Simulation summary

When Cl_i in TaI2Cl3 (space group P-1, No. 2) is calculated with r2SCAN+rVV10 with HSE06 band edges, the N_unpaired (q = +1) is 0.00, the N_unpaired (q = 0) is 1 and the N_unpaired (q = -1) is 0.00.
When amorphous nickel-zirconium-niobium (55 at.% Ni, 32 at.% Zr and 13 at.% Nb) is calculated with DFT (r2SCAN) (remark: a learned potential made the glass), the mass density ρm is 7.999 g cm⁻³ and the energy of formation is -0.265 eV/atom.
We ran DFT (PBEsol) on CdZn3Mg2S2Se4 (space group P1, No. 1) ((100) plane strained biaxially by -4.5%) and found that its energy difference ΔE with respect to the unstrained lattice is 32.69 meV atom⁻¹ and its average of the two in-plane principal stresses (tension taken as positive) is -5.171 GPa.
When Ba2NCl (space group R-3m) is calculated with r2SCAN+rVV10, the magnetic moment is 0.00 μ_B/atom.